Task: estimate the r²SCAN result for CaLaAu<sub>2</sub>Ge<sub>2</sub> [P-3m1, #164].
Answer: density ρ 8.57 g/cm3, energy above the lowest-energy combination of other phases 19 meV per atom, cohesive energy of the solid 4.30 eV atom⁻¹ and density of states at the Fermi level 0.49 per eV per atom

Q: What does r²SCAN+U give for NiCo<sub>2</sub>MnO<sub>6</sub> [R3, #146]?
A: The density ρ is 6.03 g/cm3 and the energy above the lowest-energy combination of other phases is 54 meV per atom.

Q: What does r²SCAN+rVV10 give for BeCN<sub>2</sub> [R-3m, #166]?
A: The density ρ is 2.53 g/cm3, the energy above the lowest-energy combination of other phases is 325 meV per atom and the cohesive energy of the solid is 5.62 eV atom⁻¹.

Q: What does r²SCAN give for LiEu2MgH6 [P4/mmm]?
A: The density ρ is 5.05 g/cm3, the energy above the lowest-energy combination of other phases is 91 meV per atom, the cohesive energy of the solid is 2.63 eV atom⁻¹ and the density of states at the Fermi level is 0.15 per eV per atom.

Q: What does GGA-PBEsol give for W<sub>2</sub>Al<sub>3</sub> [I4/mmm, #139]?
A: The density ρ is 9.794 g/cm3, the nearest-neighbor distance averaged over all atoms is 2.645 Å, the a is 3.323 Å, the cell length c is 13.78 Å and the average distance from the W site to its 14 nearest neighbors is 2.889 Å.

Task: estimate the r²SCAN+D4 result for LiScSe<sub>2</sub> [Imma, #74].
Answer: density ρ 4.35 g/cm3 and energy above the lowest-energy combination of other phases 62 meV per atom

Task: estimate the GGA-PBE result for Rh<sub>3</sub>Sn [Pm-3m, #221].
Answer: density ρ 11.45 g/cm3, energy above the lowest-energy combination of other phases 36 meV per atom, cohesive energy of the solid 5.31 eV atom⁻¹ and density of states at the Fermi level 1.11 per eV per atom

Q: What does GGA-PBE give for UBeSi [P6<sub>3</sub>/mmc, #194]?
A: The density ρ is 9.06 g/cm3, the energy above the lowest-energy combination of other phases is 40 meV per atom, the cohesive energy of the solid is 5.07 eV atom⁻¹ and the density of states at the Fermi level is 2.36 per eV per atom.

Task: estimate the r²SCAN+rVV10 result for NaCaV<sub>2</sub>Se<sub>4</sub> [P2/m, #10].
Answer: density ρ 4.73 g/cm3, energy above the lowest-energy combination of other phases 33 meV per atom, cohesive energy of the solid 4.39 eV atom⁻¹ and density of states at the Fermi level 0.31 per eV per atom

Q: What does GGA-PBEsol give for rock-salt PbTe [Fm-3m] (+0.5% biaxial strain in the (001) plane)?
A: The density ρ is 8.232 g/cm3, the nearest-neighbor distance averaged over all atoms is 3.221 Å, the minimum first-shell coordination distance d<sub>min</sub> of Te is 3.221 Å, the largest Te–ligand distance in the first coordination shell is 3.238 Å and the out-of-plane strain normal to (001) is -0.038 %.
As measured, unstrained PbTe (Fm-3m) has a density of 8.16 g/cm³ (given as specific gravity).

Task: estimate the r²SCAN result for La<sub>2</sub>RuP<sub>2</sub> [P4/nmm, #129].
Answer: density ρ 6.14 g/cm3, energy above the lowest-energy combination of other phases 73 meV per atom, cohesive energy of the solid 5.57 eV atom⁻¹ and density of states at the Fermi level 0.44 per eV per atom

Q: What does r²SCAN+rVV10 give for MgBr<sub>2</sub> [I-42d, #122]?
A: The density ρ is 3.25 g/cm3 and the cohesive energy of the solid is 3.20 eV atom⁻¹.
When MgBr2 (P-3m1) is measured, the density is 3.72 g/cm³ (given as specific gravity) and the cohesive energy is 214 kcal/mol (298 K).